Calculated properties

C<sub>6</sub>GeSi<sub>5</sub> (P3m1)
functional: SOGGA
cell volume: 129.9 Å³
number of atoms in the cell: 12

Fe<sub>7</sub>Ni<sub>3</sub> intermetallic (C2/m)
functional: DFT (PBEsol)
cell volume (Z = 2): 216.2 Å³

barium palladium phosphide BaPd<sub>2</sub>P<sub>2</sub> (I4/mmm)
functional: DFT (PBEsol)
cell volume (10 atoms): 201.1 Å³

hafnium tantalum tin carbide Hf<sub>6</sub>Ta<sub>3</sub>Sn<sub>4</sub>C<sub>6</sub> (P-3m1)
functional: DFT (PBEsol)
cell volume: 292.6 Å³
number of formula units Z: 1

alpha-RuP4 (P21/c)
functional: PET-MAD-S 1.6 (machine-learned potential)
cell volume (10 atoms): 156.6 Å³

hafnium titanium palladium arsenide HfTi<sub>2</sub>Pd<sub>4</sub>As<sub>4</sub> (Pm)
functional: r2SCAN meta-GGA
cell volume (11 atoms): 188.1 Å³

LiFeRh<sub>2</sub> intermetallic (Fm-3m)
functional: DFT (PBE)
cell volume (Z = 4): 204.8 Å³

SrCa (Pm-3m)
functional: r2SCAN meta-GGA
cell volume (2 atoms): 99.34 Å³
volume per atom: 49.67 Å³